First-principles data

Calculations on LaPO4 (space group P21/c) with PBE0 yield a unit cell volume (24 atoms) of 308.6 Å³.

Calculations on CsAgZnSe2 (space group Cmme) with HSE06 yield a volume of the unit cell of 607.4 Å³, a number of atoms in the cell of 20 and a volume per atom of 30.37 Å³.

Calculations on BN (space group F-43m) with r2SCAN yield a conventional cell volume (Z = 4) of 47.12 Å³.

Calculations on MgHg2Be2S5 (space group I-4m2) with PET-OMat-S (machine-learned potential) yield a volume of the unit cell of 411.4 Å³ and a number of atoms in the cell of 20.

Calculations on In4AlSb5 (space group Cm) with r2SCAN yield a cell volume of 678.9 Å³ and a number of formula units Z of 2.

With r2SCAN, we obtain for TaNbWRu3 (space group Pm) a unit-cell volume of 92.69 Å³ and a number of atoms in the cell of 6.

With HSE06, we obtain for cubic La2O3 (space group Ia-3) a unit-cell volume of 1461 Å³ and a number of atoms in the cell of 80.

With r2SCAN, we obtain for ErCoB (space group P4/nmm) a volume of the unit cell of 90.96 Å³, a number of formula units Z of 2 and a volume per atom of 15.16 Å³.

With r2SCAN, we obtain for ThPtIn (space group P-62m) a unit cell volume of 209.6 Å³ and a number of atoms in the cell of 9.

Calculations on Ge2OS (space group P-1) with vdW-DF3-opt2 yield a cell volume V (Z = 2) of 153.6 Å³.

Calculations on Ta4Pt4Si3Ge (space group Pm) with HSE06 yield a cell volume V (12 atoms) of 182.8 Å³ and a volume per atom of 15.24 Å³.

Calculations on La4AuGa3 (space group Pmm2) with r2SCAN yield a cell volume V (8 atoms) of 223.5 Å³ and a volume per atom of 27.94 Å³.